DFT results

- Ba3Ti2O6 [I4/mmm]: r²SCAN density 5.80 g cm⁻³, energy relative to the most stable decomposition products 48 meV per atom, cohesive energy 6.05 eV per atom, density of states at the Fermi level 0.29 per eV per atom